r²SCAN predicts that Bi₇Zr₁₀ [#162] has a bulk modulus K of 103 GPa.

r²SCAN gives Ca2ZrRh3 [Cmmm] a mean Ca Bader volume of 12.6 Å³, a mean Zr Bader volume of 13.5 Å³ and a mean Rh Bader volume of 25.0 Å³.

r²SCAN gives WFe14Al [P4/mmm] a ħω_p of 3.09 eV, a r.m.s. Fermi speed of 2.94 ×10⁵ m/s, a bulk resistivity × electron mean free path of 17.6 ×10⁻¹⁶ Ω m², a ħω_p,min of 3.04 eV, a highest plasma frequency ωp in any direction of 3.12 eV and an electrical resistivity times electron mean free path (ρ·λ) for transport along the best axis of 17.1 ×10⁻¹⁶ Ω m².

As measured, Zr (P63/mmc) has an electron–phonon coupling constant of 0.41 (hcp). r²SCAN predicts that α-Zr [P63/mmc] has a plasma frequency ωp of 4.1 eV, a r.m.s. band velocity at the Fermi level of 0.45 ×10⁶ m/s, a total DOS at the Fermi level (both spins) of 0.72 per eV per atom, an electron-phonon coupling parameter λep of 0.54, an electron-phonon coupling parameter for transport of 0.60 and a phonon energy at which the cumulative transport electron-phonon coupling reaches half its total of 11 meV.

HSE predicts that InLa₂Pt₄Sb₃ [#115] has a calculated bandgap energy of 0.00 eV.

DFT-LDA gives Sr3Se2Te [P-3m1] a CBM effective mass of 0.35 m_e.

r²SCAN gives CuGa₂Zr₂ [#12] a ħω_p of 3.22 eV, a r.m.s. Fermi speed of 4.20 ×10⁵ m/s, a bulk resistivity × electron mean free path of 20.5 ×10⁻¹⁶ Ω m², a ħω_p,min of 2.96 eV, a highest plasma frequency ωp in any direction of 3.67 eV and an electrical resistivity times electron mean free path (ρ·λ) for transport along the best axis of 15.6 ×10⁻¹⁶ Ω m².

r²SCAN+rVV10 predicts that NpPu₃Rb₃S₈ [#166] has a Rb-site Vzz of -5.50 ×10²¹ V/m², a quadrupole asymmetry parameter for rubidium of 0.40, a Rb NQCC (absolute value) of 17.8 MHz and a highest zero-field quadrupole resonance frequency of the Rb nuclei of 9.11 MHz.

r²SCAN+rVV10 with HSE06 band edges gives the Teᵢ defect in Ba₂OTe [#129] a zero-phonon line (ZPL) for electron capture at q = +1 of 1.98 eV, a reorganization energy for electron capture by the q = +1 defect of 0.53 eV, an avg. phonon energy (e⁻ capture at q = +1) of 18 meV, a lower bound on the Huang–Rhys factor S for electron capture in charge state +1 of 30.3, a classical nonradiative multiphonon (NMP) barrier for electron capture in charge state +1 of 0.99 eV and a photoluminescence peak energy for radiative recombination of a conduction-band electron with the defect in charge state +1 of 1.45 eV.

r²SCAN+rVV10 gives a 1T-PtTe₂(0001)/tetragonal NbP(001) stack a minimum atom–atom distance between film and substrate of 2.92 Å.

HSE predicts that the Al_Y–N_O complex in bixbyite O₃Y₂ has a metastable (2+/+) defect level above the top of the valence band of 2.58 eV, a metastable (2+/+) defect level below the bottom of the conduction band of 3.08 eV, a metastable (+/0) defect level above the top of the valence band of 2.02 eV and a metastable (+/0) defect level below the bottom of the conduction band of 3.64 eV.

r²SCAN+rVV10 predicts that C10H20MgO12 [P-1] has a G of 11.6 GPa, a tensile modulus of 30.3 GPa, a Poisson coefficient of 0.30, a ρ of 1.67 g/cm^3, a bulk modulus B of 21.2 GPa and a universal anisotropic index of 5.8.

rMS-RPBEl predicts that InNi₂Pd [#123] has a mean density of states in a window of roughly ±0.2 eV centred on EF of 0.690 states/eV per atom, a mean Fermi speed of 3.090 10⁵ m/s, a spin polarization near EF of -63.97 % and a maximum spin magnetic moment on a single atom of 0.451 μ_B.

HSE06+SOC gives the Al₀.₈₇₅Ga₀.₁₂₅As₀.₁₈₇₅P₀.₈₁₂₅/Al₀.₀₆₂₅Ga₀.₉₃₇₅As₀.₃₇₅P₀.₆₂₅ heterojunction (substrate: GaP(001)) a conduction band lineup (second layer measured from the first layer) of 0.498 eV, a valence band lineup (first layer measured from the second layer) of -0.634 eV, a calculated energy gap of the first layer of 2.04 eV and a calculated energy gap of the second layer of 1.90 eV.

r²SCAN gives TiPdCu [Pnma] a real part of the dielectric constant at a wavelength of 633 nm of 9.1 and an imaginary part of the dielectric function at 633 nm of 20.

SevenNet-0 (machine-learned potential) gives Mg₂O₃Zn(010) surface [#40] (slab thickness = 4.0 Å) a specific surface energy of 0.81 J m⁻².